Computed values

formula; method; remark; energy relative to the R-3m phase [meV per atom]
tetragonal CaSi2; WC; doubtful: it includes the strain energy of another functional's geometry; -1.58